Computed values

Formula  Symmetry  Functional  Result
Sc3Hf2ZrRu3Ir3  Imm2, No. 44  r2SCAN  conventional cell volume (24 atoms) 403.7 Å³; volume per atom 16.82 Å³
CuMnVO4  Cmcm  r2SCAN  conventional cell volume (28 atoms) 319.2 Å³
magnesium lead sulfide (Mg3Pb5S8)  R3m, No. 160  MACE-MPA-0 (machine-learned potential)  conventional cell volume (hexagonal axes, Z = 3) 1471 Å³
zirconium tin platinum sulfide (Zr2SnPtS8)  C2/m, No. 12  PBE+D3(BJ)  conventional cell volume (Z = 2) 504.7 Å³
indium gallium aluminum nitride (In2GaAlN4)  P3m1, No. 156  SevenNet-0 (machine-learned potential)  conventional cell volume (8 atoms) 108.4 Å³; volume per atom 13.55 Å³
Co3Fe2F15  P1  r²SCAN+U  conventional cell volume (20 atoms) 277.2 Å³
Mg4TiAg5 intermetallic  P4/mmm, No. 123  TM  conventional cell volume (Z = 1) 174.9 Å³
CuPt-ordered InP0.5As0.5  -  vdW-DF3-opt1  conventional cell volume (hexagonal axes, 12 atoms) 324.7 Å³; volume per atom 27.06 Å³
hafnium aluminum phosphide (Hf4AlP)  I422, No. 97  r²SCAN+D3(BJ)  conventional cell volume (Z = 2) 221.9 Å³; volume per atom 18.49 Å³
EuY2O4I  P4/mmm  r2SCAN  conventional cell volume (Z = 1) 147.3 Å³; volume per atom 18.41 Å³
zirconium molybdenum sulfide (ZrMo2S8)  C2/m, No. 12  rev-vdW-DF2  conventional cell volume (22 atoms) 492.2 Å³
SrAl2HfO6  R32  PBE  conventional cell volume (hexagonal axes) 316.3 Å³; number of atoms in the cell 30
zinc sulfide (ZnS)  P3m1, No. 156  PET-MAD-S 1.6 (machine-learned potential)  conventional cell volume 783.1 Å³; number of atoms in the cell 40
potassium lithium phosphide (KLi2P)  R-3m, No. 166  r²SCAN+rVV10  conventional cell volume (hexagonal axes, Z = 3) 260.5 Å³
RhPt3  P4/nmm  PBEsol  conventional cell volume 117.1 Å³; number of formula units Z 2
potassium iron oxide (K2FeO4)  Pnma, No. 62  r2SCAN  conventional cell volume (28 atoms) 454.4 Å³
TaPdGe  P4/nmm  r²SCAN+rVV10  conventional cell volume 100.3 Å³; number of formula units Z 2
Cd3Mn2ZnO6  Cm  PET-OMat-S (machine-learned potential)  conventional cell volume 365.6 Å³; number of formula units Z 2
TiCu2Al4 intermetallic  R3m, No. 160  PBEsol  conventional cell volume (hexagonal axes, Z = 3) 309.1 Å³; volume per atom 14.72 Å³
Al2PSb  R3m, No. 160  PET-OMat-S (machine-learned potential)  conventional cell volume (hexagonal axes) 303.3 Å³; number of formula units Z 3
TiTaAl2 intermetallic  Pmmm, No. 47  LDA  conventional cell volume 62.35 Å³; number of formula units Z 1
TaW3CN3  P3m1, No. 156  PBE  conventional cell volume (8 atoms) 84.28 Å³
MgGa2Se3Te  P1, No. 1  PBEsol  conventional cell volume (Z = 1) 186.2 Å³
MgNi6In5  Immm  r2SCAN  conventional cell volume 357.4 Å³; number of atoms in the cell 24